Simulation summary

Boron replacing carbon complexed with the carbon self-interstitial (B<sub>C</sub>–C<sub>i</sub>) in 4H-silicon carbide was studied in HSE06 (remark: B_C–C_i(+2) has rearranged away from the named sites), where its binding energy (positive if they attract) (B_C(0) + C_i(+2) → B_C–C_i(+2)) equals 4.39 eV.
Within r2SCAN, PbCs<sub>2</sub>Ge in I-4c2, #120 is found to have a density of 5.11 g/cm³, an energy above competing phases of 22 meV/atom and a cohesive energy of 2.36 eV/atom.
Tl2VO3 in Pnma was studied in r2SCAN+U, where its bulk modulus equals 28 GPa.
Within r2SCAN+rVV10, Ta<sub>2</sub>O<sub>5</sub>(100) with an Y<sub>3</sub>Ge<sub>5</sub>(010) overlayer is found to have a shortest distance across of 2.21 Å and an interface dipole of -0.98 eV.
Within r2SCAN, TiAlCa<sub>2</sub>Si<sub>2</sub>O<sub>9</sub>F in P1, #1 (temperature: 300 K) is found to have a lattice thermal conductivity of 3.8 W/(m K), an isotopically pure lattice thermal conductivity of 3.9 W/(m K), a lattice thermal conductivity in 100 nm grains of 3.2 W/(m K), a lattice thermal diffusivity of 1.5 mm²/s, an isochoric heat capacity of 2.54 MJ/(m³ K) and a heat capacity weighted anharmonic linewidth percent of frequency of 2.6.
Within HSE06 + spin-orbit coupling, SnMgSr in Pnma, #62 is found to have a undoped conductivity over relaxation time (300 K) of 2.9 ×10¹⁸ per Ω m s, a undoped conductivity over relaxation time (600 K) of 5.8 ×10¹⁸ per Ω m s and a undoped conductivity over relaxation time (900 K) of 9.6 ×10¹⁸ per Ω m s.
In<sub>3</sub>AgBa in Cmcm, #63 was studied in r2SCAN, where its elastic constant (C11) equals 64.0 GPa, its elastic constant (C12) equals 43.0 GPa, its elastic constant (C13) equals 29.6 GPa, its elastic constant (C22) equals 70.0 GPa, its elastic constant (C23) equals 36.6 GPa and its elastic constant (C33) equals 67.7 GPa.
Within B3LYP, 1T-platinum disulfide (remark: it relaxed far from the starting structure) is found to have a lattice constant a of 3.584 Å and a lattice constant c of 9.375 Å. When PtS2 (P-3m1) is measured, a = 3.55 Å (CdI2 type).
Th<sub>3</sub>As<sub>4</sub> in I-43d, #220 (temperature: 600, bands: hse06, carriers: holes, doping: 19) was studied in strained cells' levels (r2SCAN, without spin-orbit coupling), where its holes' deformation potential equals 3.0 eV.
BiCaCs in P4/nmm, #129 was studied in r2SCAN+rVV10, where its mean Bader basin volume (Cs) equals 45.3 Å³, its mean Bader basin volume (Ca) equals 17.3 Å³ and its mean Bader basin volume (Bi) equals 69.4 Å³.
RhSc<sub>2</sub>Si in Amm2, #38 was studied in r2SCAN, where its elastic constant (C44) equals 31.8 GPa, its elastic constant (C55) equals 69.1 GPa and its elastic constant (C66) equals 80.4 GPa.
Within HSE06, aluminum replacing zinc complexed with lithium replacing zinc (AlZn–LiZn) in InGaZnO<sub>4</sub> (IGZO) in P2/m, #10 (ordered alloy phase) (remark: shallow levels aren't counted) is found to have a highest stable charge of 1 e and a lowest stable charge of 0 e.
InAg<sub>3</sub> in Pmmn, #59 was studied in r2SCAN, where its nearest neighbours (Ag–Ag) equals 2.93 Å and its nearest neighbours (Ag–In) equals 2.94 Å.
GaInLa in Imma, #74 was studied in r2SCAN, where its volume equals 26.9 Å³ per atom.
Within HSE06, SrSiP<sub>2</sub> in I-42d, #122 is found to have a calculated band gap of 1.93 eV.
CuFeO<sub>5</sub>P in Pnma, #62 was studied in r2SCAN+U, where its rms displacement along one axis at 298 K (Cu) equals 0.077 Å, its rms displacement along one axis at 298 K (Fe) equals 0.070 Å, its rms displacement along one axis at 298 K (P) equals 0.063 Å and its rms displacement along one axis at 298 K (O) equals 0.087 Å.
Indium replacing cadmium (InCd) (site 2 of 2) in Zn<sub>2</sub>CdS<sub>3</sub> in Cm, #8 (1 in every 6 substituted) was studied in MACE-MPA-0 (machine-learned potential), where its substitution energy equals 0.24 eV.
Within r2SCAN+SOC, SnIn<sub>6</sub>Sr<sub>2</sub> in P-3m1, #164 is found to have a volume of 28.7 Å³ per atom.
BaPa2Se5 in I4/mcm was studied in r2SCAN+rVV10, where its states at the Fermi level per eV per atom of its element (Ba 5d) equals 0.048, its states at the Fermi level per eV per atom of its element (Pa 6d) equals 0.15, its states at the Fermi level per eV per atom of its element (Pa 5f) equals 1.37 and its states at the Fermi level per eV per atom of its element (Se 4p) equals 0.033.
Tl<sub>4</sub>FrF<sub>5</sub> in C2/m, #12 was studied in r2SCAN, where its electron mass (at 4° from a) equals 0.35 m_e, its electron mass (along b) equals 0.62 m_e and its electron mass (at 4° from the normal to the ab plane) equals 7.0 m_e.
Within r2SCAN with HSE06 band edges, carbon replacing oxygen (CO) in Au<sub>2</sub>O<sub>3</sub> (gold(III) oxide) in Fdd2, #43 (16b site (0.02, 0.33, 0.13)) (remark: further charges may be stable) is found to have a unpaired electrons (charge 0) of 0.00 and a unpaired electrons (charge -1) of 1.
ZrNb7In20 in Amm2 was studied in r2SCAN, where its net moment equals 0.00 μB per atom.
Electron carriers in MgGa<sub>2</sub>O<sub>4</sub> (magnesium gallate) in P4<sub>1</sub>22, #91 was studied in HSE06 + spin-orbit coupling, where its highest power factor over relaxation time (300 K) equals 2.3 ×10¹⁰ W/(m K² s), its highest power factor over relaxation time (600 K) equals 6.3 ×10¹⁰ W/(m K² s) and its highest power factor over relaxation time (900 K) equals 11 ×10¹⁰ W/(m K² s).
Within HSE06, rhombohedral B2 O6 Si1 Zn1 in R-3, rhombohedral (remark: doubtful: it includes the strain energy of another functional's geometry) is found to have an energy of formation of -2.39 eV per atom.